Mg2Ga2Se5 in Imm2, no. 44 was studied in DFT-r2SCAN, where its theoretical density equals 4.12 g/cc, its signed distance to the hull of all other phases (positive above) equals 49 meV per atom and its atomisation energy per atom equals 3.42 eV/atom. LiMgIrO4 in Imma, no. 74 was studied in DFT-r2SCAN, where its theoretical density equals 6.22 g/cc, its signed distance to the hull of all other phases (positive above) equals 22 meV per atom and its atomisation energy per atom equals 4.86 eV/atom. Within DFT-r2SCAN, Na3Ta3O6(BO3)2 in P-62m, no. 189 is found to have a theoretical density of 5.44 g/cc, a signed distance to the hull of all other phases (positive above) of 49 meV per atom and an atomisation energy per atom of 6.46 eV/atom. Within r2SCAN+U, CoIrO2 in R-3m, no. 166 is found to have a theoretical density of 11.83 g/cc, a signed distance to the hull of all other phases (positive above) of 96 meV per atom and a D(EF) of 0.37 per eV per atom. Within DFT-PBE, Ni2SiP in P212121, no. 19 is found to have a theoretical density of 5.72 g/cc, a signed distance to the hull of all other phases (positive above) of 79 meV per atom, an atomisation energy per atom of 4.80 eV/atom and a D(EF) of 0.49 per eV per atom. CsLiCl2 in P-4m2, no. 115 was studied in r2SCAN+rVV10, where its theoretical density equals 3.24 g/cc, its signed distance to the hull of all other phases (positive above) equals 25 meV per atom and its atomisation energy per atom equals 3.47 eV/atom. Al2V2O(BO3)3 in P321 was studied in DFT-PBE, where its theoretical density equals 3.03 g/cc, its signed distance to the hull of all other phases (positive above) equals 57 meV per atom, its atomisation energy per atom equals 6.44 eV/atom and its D(EF) equals 0.18 per eV per atom. Within r2SCAN+rVV10, K2CuF4 in I4/mmm, no. 139 is found to have a theoretical density of 3.45 g/cc, a signed distance to the hull of all other phases (positive above) of 14 meV per atom and an atomisation energy per atom of 3.94 eV/atom. In experiments on it, the density is 3.29 g/cm³. B1 KH was studied in DFT-PBEsol, where its theoretical density equals 1.514 g/cc, its nearest-neighbor distance averaged over all atoms equals 2.802 Å, its a-axis length equals 5.604 Å and its average nearest-neighbor distance at the 6-coordinate K site equals 2.802 Å. Experimentally, it has a density of 1470 kg/m³ (298 K) and a = 5.704 Å (NaCl type). Li2Cd2In in P4/mbm, no. 127 was studied in DFT-r2SCAN, where its theoretical density equals 5.89 g/cc, its signed distance to the hull of all other phases (positive above) equals 90 meV per atom, its atomisation energy per atom equals 1.74 eV/atom and its D(EF) equals 0.28 per eV per atom. Within r2SCAN+rVV10, CsNiI3 in P63/mmc, no. 194 is found to have a theoretical density of 5.34 g/cc, a signed distance to the hull of all other phases (positive above) of 30 meV per atom and an atomisation energy per atom of 2.90 eV/atom. Within DFT-r2SCAN, CaYNi4Si4 in P4/mmm, no. 123 is found to have a theoretical density of 5.29 g/cc, a signed distance to the hull of all other phases (positive above) of 2 meV per atom, an atomisation energy per atom of 5.11 eV/atom and a D(EF) of 0.53 per eV per atom. Within DFT-r2SCAN, Ca2AgH6 in I4/mmm, no. 139 is found to have a theoretical density of 3.45 g/cc, an atomisation energy per atom of 2.68 eV/atom and a D(EF) of 0.097 per eV per atom. Ba2EuI6 in R-3, no. 148 was studied in DFT-PBE, where its theoretical density equals 3.90 g/cc, its signed distance to the hull of all other phases (positive above) equals 21 meV per atom and its atomisation energy per atom equals 3.25 eV/atom. Within DFT-PBEsol, B1 ScN (+2.25% (001) biaxial strain) is found to have a theoretical density of 4.251 g/cc, a nearest-neighbor distance averaged over all atoms of 2.209 Å, a shortest N–neighbor distance in the first coordination shell of 2.209 Å, a longest N–neighbour distance in the first coordination sphere of 2.283 Å and a (001) out-of-plane strain of -1.069 %. Experimentally, unstrained ScN (cubic, Fm-3m) has a density of 4.21 g/cm³ (theoretical (fully dense) density). Within DFT-r2SCAN, RbK4NaO3 in P4/nmm, no. 129 is found to have a theoretical density of 2.85 g/cc, a signed distance to the hull of all other phases (positive above) of 35 meV per atom and an atomisation energy per atom of 2.68 eV/atom. Within r2SCAN+rVV10, NiTa2Se7 in C2/m, no. 12 is found to have a theoretical density of 7.48 g/cc, a signed distance to the hull of all other phases (positive above) of 10 meV per atom, an atomisation energy per atom of 4.75 eV/atom and a D(EF) of 0.12 per eV per atom. Within r2SCAN+rVV10, CrSbSe3 in Pnma, no. 62 is found to have a theoretical density of 5.81 g/cc, a signed distance to the hull of all other phases (positive above) of -24 meV per atom and an atomisation energy per atom of 3.52 eV/atom. Within DFT-r2SCAN, Lu3In3GeF22 in R-3, no. 148 is found to have a theoretical density of 4.99 g/cc, a signed distance to the hull of all other phases (positive above) of 29 meV per atom and an atomisation energy per atom of 4.87 eV/atom. Within DFT-PBEsol, TiRu3Al2 in P-3m1, no. 164 is found to have a theoretical density of 8.305 g/cc, a nearest-neighbor distance averaged over all atoms of 2.576 Å, an a-axis length of 4.258 Å, a lattice parameter c of 5.158 Å and an average nearest-neighbor distance at the 8-coordinate Ti site of 2.608 Å. Within DFT-r2SCAN, antiperovskite La3AlC is found to have a theoretical density of 5.32 g/cc, a signed distance to the hull of all other phases (positive above) of 37 meV per atom, an atomisation energy per atom of 4.88 eV/atom and a D(EF) of 0.62 per eV per atom. BaPtSi3 in I4mm, no. 107 was studied in DFT-r2SCAN, where its theoretical density equals 7.01 g/cc, its atomisation energy per atom equals 4.99 eV/atom and its D(EF) equals 0.33 per eV per atom. LaB6 in Pm-3m (+3% uniaxial strain along [001]) was studied in DFT-PBEsol, where its theoretical density equals 4.675 g/cc, its nearest-neighbor distance averaged over all atoms equals 1.863 Å, its shortest La–neighbor distance in the first coordination shell equals 3.039 Å, its longest La–neighbour distance in the first coordination sphere equals 3.075 Å and its mean ε_trans equals -0.128 %. Measurements on unstrained LaB6 (cubic, CsCl type, Pm-3m) find a density of 4.72 g/cm³. Within DFT-r2SCAN, HfMnP2 in P-3m1, no. 164 is found to have a theoretical density of 7.27 g/cc, an atomisation energy per atom of 5.08 eV/atom and a D(EF) of 0.356 per eV per atom.